1. Sr2LuTaO6 (R-3): DFT-r2SCAN mass density 7.54 g/cc, decomposition energy (negative if stable) 7 meV atom⁻¹, cohesive energy (E_coh) 6.77 eV per atom
2. LiReO₂F₄ (P4̄2₁m, No. 113): r²SCAN+rVV10 mass density 5.29 g/cc, decomposition energy (negative if stable) -31 meV atom⁻¹, cohesive energy (E_coh) 4.81 eV per atom
3. Ti2MoTc (Fm-3m): DFT-PBEsol mass density 8.11 g/cc, N(EF) 1.34 per eV per atom
4. CsK₂AuO₂ (Pnma, No. 62): DFT-r2SCAN mass density 5.12 g/cc, decomposition energy (negative if stable) -10 meV atom⁻¹, cohesive energy (E_coh) 3.08 eV per atom